1. orthorhombic Ti6AlC4 [Cmcm]: r2SCAN mean Bader charge (Ti) 1.50 e, mean Bader charge (Al) -1.24 e, mean Bader charge (C) -1.94 e
2. rhombohedral SrCa2Cu2Ge2 [R-3m]: r2SCAN mean Bader charge (Sr) 1.41 e, mean Bader charge (Ca) 1.28 e, mean Bader charge (Cu) -0.51 e, mean Bader charge (Ge) -1.47 e
3. orthorhombic Ca3LaPd2 [Pmc2_1]: r2SCAN mean Bader charge (Ca) 1.22 e, mean Bader charge (La) 1.13 e, mean Bader charge (Pd) -2.39 e
4. trigonal K2PtAs2Se6 [P-3]: r2SCAN+rVV10 mean Bader charge (K) 0.81 e, mean Bader charge (Pt) 0.24 e, mean Bader charge (As) 0.51 e, mean Bader charge (Se) -0.48 e
5. orthorhombic La2Cu2O5 [Pbam]: r2SCAN mean Bader charge (La) 2.13 e, mean Bader charge (Cu) 1.07 e, mean Bader charge (O) -1.28 e
6. tetragonal Mg6ZnFeO8 [P4/mmm]: r2SCAN+U mean Bader charge (Mg) 1.75 e, mean Bader charge (Zn) 1.31 e, mean Bader charge (Fe) 1.41 e, mean Bader charge (O) -1.65 e
7. Cu2AuGeSe4 [I-42m]: r2SCAN mean Bader charge (Cu) 0.46 e, mean Bader charge (Au) 0.07 e, mean Bader charge (Ge) 0.94 e, mean Bader charge (Se) -0.48 e
8. orthorhombic Ba2CuZn [Amm2]: r2SCAN mean Bader charge (Ba) 0.97 e, mean Bader charge (Cu) -1.06 e, mean Bader charge (Zn) -0.89 e